Computed values

Q: What does r2SCAN give for LiY2CuSe4 (space group P2/m)?
A: The density is 5.06 g/cm3, the decomposition energy (negative if stable) is 2 meV/atom and the E_coh is 4.67 eV atom⁻¹.

Task: estimate the r2SCAN+rVV10 result for BiInSe3 (space group Cmc21) (remark: elastically unstable).
Answer: density 6.64 g/cm3

Q: What does r2SCAN+U give for LiNiSbO4 (space group Pmc21)?
A: The density is 5.62 g/cm3 and the decomposition energy (negative if stable) is 73 meV/atom.

Task: estimate the r2SCAN+rVV10 result for PdCs2P2 (space group Cmcm, orthorhombic).
Answer: density 4.63 g/cm3, decomposition energy (negative if stable) -93 meV/atom and E_coh 3.29 eV atom⁻¹

Q: What does r2SCAN+U give for PdCoCuO4 (space group Imma, orthorhombic)?
A: The density is 6.79 g/cm3.

Q: What does optB86b-vdW give for Hf6ON (space group R-3, rhombohedral)?
A: The density is 13.39 g/cm3, the decomposition energy (negative if stable) is -1 meV/atom and the electronic density of states at the Fermi level N(E_F) is 0.46 per eV per atom.

Task: estimate the r2SCAN result for GaNi4Fe3 (space group I4/mmm, tetragonal).
Answer: density 8.58 g/cm3, decomposition energy (negative if stable) 24 meV/atom, E_coh 4.59 eV atom⁻¹ and electronic density of states at the Fermi level N(E_F) 0.50 per eV per atom

Task: estimate the r2SCAN result for TaSmO4 (space group P2/c, monoclinic).
Answer: density 8.52 g/cm3 and decomposition energy (negative if stable) -69 meV/atom
Experiment gives TaSmO4 (C2/c) a density of 8.55 g/cm³ (X-ray diffraction).